First-principles data

C13H19NO4 (space group P21) by r2SCAN+rVV10 => elastic constant C44 7.6 GPa, elastic constant C55 9.5 GPa, elastic constant C66 7.9 GPa, elastic constant C15 -0.8 GPa, elastic constant C25 -2.6 GPa, elastic constant C35 -6.0 GPa
C3H5N5O6 (space group P-1) by r2SCAN+rVV10 => elastic constant C45 0.5 GPa, elastic constant C46 3.9 GPa, elastic constant C56 5.7 GPa
NiCu2Ba2F12 (space group P-1) by r2SCAN+U => elastic constant C44 34.7 GPa, elastic constant C55 37.8 GPa, elastic constant C66 32.0 GPa, elastic constant C14 -4.1 GPa, elastic constant C15 3.8 GPa, elastic constant C16 9.2 GPa
Rb2Fe(SO4)2·6H2O Tutton salt by r2SCAN+U => elastic constant C11 37.7 GPa, elastic constant C12 21.8 GPa, elastic constant C13 21.6 GPa, elastic constant C22 44.8 GPa, elastic constant C23 16.1 GPa, elastic constant C33 38.6 GPa
KLiCu2Cl4 (space group I222) by r2SCAN+rVV10 => elastic constant C11 44.9 GPa, elastic constant C12 13.3 GPa, elastic constant C13 12.4 GPa, elastic constant C22 27.4 GPa, elastic constant C23 9.3 GPa, elastic constant C33 25.5 GPa
CaAsN (space group P21/m) by r²SCAN => elastic constant C46 1.2 GPa
Ni4As3Se5 (space group R3) by r²SCAN => elastic constant C15 2.0 GPa
vanadium(III) oxide (V2O3) (space group P-1) by r2SCAN+U => elastic constant C11 285 GPa, elastic constant C12 121 GPa, elastic constant C13 141 GPa, elastic constant C22 317 GPa, elastic constant C23 154 GPa, elastic constant C33 316 GPa